formula & space group & theory & percentage of solar radiation absorbed by an opaque slab [%] & daylight transmission at 10 nm thickness [%] & spectral width of the hyperbolic regime [eV] & average interband ε₂ between 800 and 2500 nm \\
\hline
Ba5SnGe2 & I4/mcm & r2SCAN & 58 & 32 & 0.00 & 11 \\
BiPd$_{2}$O$_{4}$ & P-1, No. 2 & r2SCAN & 69 & 45 & 0.20 & 2.9 \\